{"compound": "Nb1 S2 Se2 W1", "space_group": "Cm, monoclinic", "method": "rev-vdW-DF2", "cell volume V (12 atoms) [Å³]": 239.8}
{"compound": "O5 Ta2", "space_group": "Cmmm, orthorhombic", "method": "r²SCAN", "cell volume V [Å³]": 193.0, "number of atoms in the cell": 14}
{"compound": "Ge1 O8 Si1 Zr2", "space_group": "P2/m, monoclinic", "method": "CHGNet 0.3.0 (machine-learned potential)", "cell volume V [Å³]": 132.4, "number of formula units Z": 1, "volume per atom [Å³]": 11.03}
{"compound": "Al4 N5 Zr1", "space_group": "R3m, rhombohedral", "method": "r²SCAN", "cell volume V (hexagonal axes, Z = 6) [Å³]": 652.2, "volume per atom [Å³]": 10.87}
{"compound": "Nb1 Pt1 S4", "space_group": "P2/m, monoclinic", "method": "GFN1-xTB (tight binding)", "cell volume V [Å³]": 98.00, "number of formula units Z": 1}
{"compound": "Pd7 Sn1", "space_group": "Fm-3m, cubic", "method": "SOGGA", "cell volume V [Å³]": 477.4, "number of formula units Z": 4}
{"compound": "ThS2", "space_group": "P-62m", "method": "r²SCAN", "cell volume V [Å³]": 202.0, "number of atoms in the cell": 9}
{"compound": "Nb1 Sb4 V1", "space_group": "Cm, monoclinic", "method": "r²SCAN", "cell volume V (Z = 2) [Å³]": 263.1}
{"compound": "ordered K0.5Li0.5BiS2", "space_group": "R-3m, rhombohedral", "method": "r2SCAN+rVV10", "cell volume V (hexagonal axes) [Å³]": 574.6, "number of atoms in the cell": 24, "volume per atom [Å³]": 23.94}
{"compound": "Cr1 N5 Zr4", "space_group": "I4/m, tetragonal", "method": "r²SCAN", "cell volume V [Å³]": 232.5, "number of formula units Z": 2}
{"compound": "In1 N1", "method": "r²SCAN", "cell volume V [Å³]": 62.36, "number of atoms in the cell": 4}
{"compound": "Ta4AlC3", "space_group": "P63/mmc", "method": "r2SCAN+D4", "cell volume V (Z = 2) [Å³]": 202.4, "volume per atom [Å³]": 12.65}